DFT results

rhombohedral ordered SnS₀.₆Se₀.₂Te₀.₂ (R3m) was studied in r2SCAN meta-GGA, where its unit cell volume (hexagonal axes) equals 812.5 Å³ and its number of atoms in the cell equals 30.